First-principles data

MoSTe (space group R3m); PET-OMat-S+D3(BJ) (machine-learned potential); conventional cell volume (hexagonal axes, Z = 3) 183.1 Å³
SmCu2Si2 (space group I4/mmm); r²SCAN; conventional cell volume (Z = 2) 160.3 Å³; volume per atom 16.03 Å³
Ca$_{3}$Pd$_{4}$As$_{4}$ (space group Immm); r²SCAN; conventional cell volume 442.6 Å³; number of formula units Z 2
RbYTe$_{2}$ (space group R$\bar{3}$m); GGA-PBE; conventional cell volume (hexagonal axes, 12 atoms) 455.5 Å³
HfTi4MoN6 (space group C2/m); r2SCAN+D3(BJ)-ATM; conventional cell volume 238.1 Å³; number of atoms in the cell 24
Zn$_{8}$Be$_{8}$Ge$_{15}$OsN$_{32}$ (space group P$\bar{4}$); B3LYP; conventional cell volume (64 atoms) 676.5 Å³; volume per atom 10.57 Å³
Bi$_{2}$Sb$_{2}$Se$_{3}$Te$_{3}$ (space group Cm); PBE+D3(BJ); conventional cell volume (20 atoms) 597.5 Å³; volume per atom 29.88 Å³
Ba$_{2}$SrZnS$_{4}$ (space group P2/m); GGA-PBEsol; conventional cell volume (Z = 1) 211.4 Å³
Mg$_{2}$Cd$_{3}$Te$_{5}$ (space group I$\bar{4}$m2); r²SCAN; conventional cell volume 693.2 Å³; number of formula units Z 2
V$_{2}$CN (space group P4/mmm); r²SCAN; conventional cell volume (Z = 1) 35.48 Å³; volume per atom 8.870 Å³
Ti$_{2}$Al$_{3}$C$_{4}$ (space group P6$_{3}$/mmc); GGA-PBE; conventional cell volume (Z = 2) 195.8 Å³
Ca$_{2}$ScBiO$_{6}$ (space group Fm$\bar{3}$m); TPSS; conventional cell volume (40 atoms) 556.5 Å³
P8Se3S (space group Cm); r2SCAN+D3(BJ); conventional cell volume 496.3 Å³; number of atoms in the cell 24
Ba$_{2}$ZrTiO$_{6}$ (space group Fm$\bar{3}$m); r²SCAN; conventional cell volume 549.6 Å³; number of formula units Z 4
hafnium monosilicide (space group Cmcm); GGA-PBE; conventional cell volume 141.6 Å³; number of atoms in the cell 8
CsCl-type LaAg (space group Pm$\bar{3}$m); BEEF-vdW; conventional cell volume (2 atoms) 57.45 Å³
C$_{2}$HgN$_{2}$S$_{2}$ (space group C2/m); r2SCAN+rVV10+SOC; conventional cell volume 267.9 Å³; number of formula units Z 2
Ca$_{7}$Hf$_{12}$SnO$_{32}$ (space group Cm); r²SCAN; conventional cell volume 1479 Å³; number of formula units Z 2; volume per atom 14.22 Å³
Fe$_{5}$Co$_{3}$NiPd (space group Cm); GGA-PBEsol; conventional cell volume 229.3 Å³; number of atoms in the cell 20; volume per atom 11.47 Å³
strontium disilicide (space group P4$_{1}$32); GGA-PBEsol; conventional cell volume 274.3 Å³; number of formula units Z 4
GaTe (space group P-3m1); r²SCAN; conventional cell volume 128.1 Å³; number of formula units Z 2
CdAlBiTe (space group R3m); PET-OMAD-S (machine-learned potential); conventional cell volume (hexagonal axes, Z = 3) 394.9 Å³
Y$_{6}$GeSi$_{2}$Te$_{3}$ (space group C2/m); r2SCAN+rVV10; conventional cell volume 655.7 Å³; number of formula units Z 2; volume per atom 27.32 Å³
NiSn2 (space group Fm-3m); HSE; conventional cell volume (12 atoms) 238.8 Å³; volume per atom 19.90 Å³